Computed values

According to r2SCAN, NiAs-type SnCu (P6$_{3}$/mmc, no. 194) has a lattice constant a of 4.138 Å, a lattice constant c of 5.013 Å, a density of 8.141 g/cm³, a mean distance to the nearest neighbour of 2.602 Å and a shortest distance from Sn to another atom of 2.698 Å. In experiments on SnCu (P63/mmc), a = 4.198, c = 5.096 Å (NiAs type, 298 K).